Computed values

When the (21-34) surface of Sc3VO6 (space group R-3) is calculated with r²SCAN+rVV10 (remark: about 0.5 eV more on a face of like energy), the surface electron affinity χ from a semilocal functional is 2.74 eV and the surface semilocal IP is 3.45 eV. We ran r²SCAN+rVV10 on the (0001) surface of W3MoSe8 (space group P-6m2) and found that its surface electron affinity χ from a semilocal functional is 4.00 eV and its surface semilocal IP is 5.07 eV.